First-principles data

* CsRbSiTeS$_2$ (C2/m): r²SCAN+rVV10 bulk modulus K 16 GPa